formula, symmetry, method, result
Nb₂W₄Si₅, "Ibam, orthorhombic", r²SCAN, EFG tensor eigenvalue Vzz for Nb 2.26 ×10²¹ V/m²; Nb quadrupolar asymmetry parameter ηQ 0.34; Nb NQCC (absolute value) 17.5 MHz; highest NQR transition frequency for Nb 2.89 MHz
YSc2O4, Cmcm, r²SCAN, EFG tensor eigenvalue Vzz for Y 10.2 ×10²¹ V/m²; Y quadrupolar asymmetry parameter ηQ 0.96; EFG tensor eigenvalue Vzz for Sc -1.47 ×10²¹ V/m²; Sc quadrupolar asymmetry parameter ηQ 0.34; Sc NQCC (absolute value) 7.82 MHz; highest NQR transition frequency for Sc 1.66 MHz